MACE-MPA-0 (machine-learned potential) gives ScPb2BiO6 (space group Amm2) a volume of the unit cell (Z = 2) of 307.3 Å³.